Simulation summary

Task: estimate the HSE06 hybrid DFT result for BaMnNiSb$_{2}$ (space group F222) (remark: doubtful: it relaxed to a cell whose proportions differ from the given one's by over 8%).
Answer: magnetic moment per atom 1.00 μB per atom

Q: What does r2SCAN meta-GGA give for Fe$_{3}$Pd$_{8}$ (space group C2/m)?
A: The magnetic moment per atom is 1.11 μB per atom.

Task: estimate the r2SCAN meta-GGA result for Ca$_{3}$Mg$_{4}$Y (space group P4/mmm).
Answer: magnetic moment per atom 0.05 μB per atom

Q: What does r2SCAN+U give for crednerite CuMnO$_{2}$?
A: The magnetic moment per atom is 0.00 μB per atom.

Q: What does r2SCAN meta-GGA give for ZnB4N4 (space group P-3m1)?
A: The magnetic moment per atom is 0.00 μB per atom.

Task: estimate the HSEsol result for CrGa$_{16}$Se$_{16}$Sr$_{7}$Te$_{16}$ (space group P2) (remark: the magnetic order is undecided).
Answer: magnetic moment per atom 0.07 μB per atom

Task: estimate the r2SCAN meta-GGA result for RbCaVCl6 (space group P312).
Answer: magnetic moment per atom 0.22 μB per atom

Q: What does HSE06 hybrid DFT give for K2CuC2O6 (space group Fdd2) (at 6 GPa)?
A: The magnetic moment per atom is 0.09 μB per atom.

Q: What does r2SCAN meta-GGA give for InO$_{4}$V (space group I4$_{1}$/amd)?
A: The magnetic moment per atom is 0.00 μB per atom.

Task: estimate the r2SCAN meta-GGA result for NiPt (space group P2).
Answer: magnetic moment per atom 0.60 μB per atom
Experiment gives NiPt (disordered, Fm-3m) a saturation moment per atom of 0.25 μB (disordered, vibrating sample magnetometer).

Task: estimate the r2SCAN meta-GGA result for NaO$_{2}$Sb (space group Pbca).
Answer: magnetic moment per atom 0.00 μB per atom

Task: estimate the rSCAN result for SeTe$_{7}$V$_{4}$ (space group P3m1).
Answer: magnetic moment per atom 0.33 μB per atom

Q: What does MS-PBEl give for AgCoSc$_{2}$ (space group P4/mmm) (remark: doubtful)?
A: The magnetic moment per atom is 0.19 μB per atom.

Q: What does DFT (PBEsol) give for Bi$_{5}$Ir$_{2}$O$_{12}$ (space group C2/m)?
A: The magnetic moment per atom is 0.00 μB per atom.

Q: What does r2SCAN+rVV10 give for CsSb$_{2}$Tl$_{4}$ (space group Cmmm)?
A: The magnetic moment per atom is 0.00 μB per atom.

Q: What does r2SCAN+rVV10 give for K3Ce2ScS6 (space group C2/m)?
A: The magnetic moment per atom is 0.17 μB per atom.

Task: estimate the WC result for AlCoNbNi (space group F$\bar{4}$3m) (-1% [111] uniaxial strain).
Answer: magnetic moment per atom 0.16 μB per atom

Q: What does r2SCAN meta-GGA give for CrNa$_{4}$S$_{8}$Ti$_{3}$ (space group R3m)?
A: The magnetic moment per atom is 0.00 μB per atom.

Q: What does r2SCAN+U give for BF$_{5}$Fe (space group C2/c)?
A: The magnetic moment per atom is 0.00 μB per atom.

Q: What does r2SCAN+rVV10 give for ZrCoNi2P (space group Pmm2) (remark: the magnetic order is undecided)?
A: The magnetic moment per atom is 0.48 μB per atom.

Q: What does r2SCAN meta-GGA give for CMgSc$_{2}$ (space group R$\bar{3}$m) (remark: the magnetic order is undecided)?
A: The magnetic moment per atom is 0.09 μB per atom.

Q: What does r2SCAN meta-GGA give for Pd6CuAg (space group P4/mmm)?
A: The magnetic moment per atom is 0.07 μB per atom.

Q: What does r2SCAN meta-GGA give for Y2Sc2SnSiO (space group P4/nmm)?
A: The magnetic moment per atom is 0.23 μB per atom.

Task: estimate the r2SCAN+U result for CoO$_{6}$Pb$_{2}$Po (space group P$\bar{1}$).
Answer: magnetic moment per atom 0.00 μB per atom